Computed values

| formula | symmetry | method | isotropic average of the lattice thermal conductivity tensor at 300 K [W m⁻¹ K⁻¹] | average lattice thermal conductivity of the isotopically pure crystal at 300 K [W m⁻¹ K⁻¹] |
|---|---|---|---|---|
| cubic RuVAs | F-43m, #216 | PET-MAD-S 1.6 (machine-learned potential) | 22.20 | 22.79 |